Computed values

[r2SCAN] SrP3 [C2/m]: total spin moment = 0.00 μB per formula unit
[r2SCAN] antiferroelectric NaCN [Pmmn]: net moment = 0.00 μB/formula unit
[r2SCAN] Lu2VMnC3 [Cm]: total magnetic moment = 0.00 μB/formula unit
[PBEsol] intermetallic GdPd3 [Pm-3m] (remark: other calculations of this phase find no net moment): total spin moment = 7.14 μB per formula unit
[PBEsol] Mo5CrN6 (molybdenum chromium nitride) [C2/m] (remark: another spin order may be lower): net magnetic moment = 3.02 μB/formula unit
[r2SCAN+rVV10] BaBeSe2 [C2/c]: net moment = 0.00 μB per formula unit
[LDA] La2Co2GeSi [P4mm] (remark: other calculations of this phase find no net moment): total spin moment = 0.74 μB/formula unit
[r2SCAN] huntite-type lanthanum iron borate: magnetic moment = 0.00 μB/formula unit
[r2SCAN+U] Na2ZnBeF6 (sodium zinc beryllium fluoride) [Fm-3m]: total magnetic moment per formula unit = 0.00 μB
[WC] BaSrMnWO6 [F-43m] (remark: other calculations of this phase find no net moment): magnetic moment = 5.0 μB/formula unit
[r2SCAN+rVV10] cuprous chloride [Cmme]: magnetic moment = 0.00 μB/formula unit
[r2SCAN+rVV10] RhNb2O7 [C2221] (remark: the magnetic order is undecided): net moment = 1.0 μB per formula unit
[r2SCAN] Nb12CrGa5C6 (niobium chromium gallium carbide) [P-62m]: magnetic moment = 0.00 μB per formula unit
[r2SCAN] Ba3InS4Cl [I4/mcm]: total spin moment = 0.00 μB per formula unit
[PBEsol] intermetallic GdSc4 [I4/mmm] (remark: not the ground state): total spin moment per formula unit = 7.05 μB
[r2SCAN] Ru2NiPtO8 (ruthenium nickel platinum oxide) [Immm] (remark: another spin order may be lower): net magnetic moment per formula unit = 1.54 μB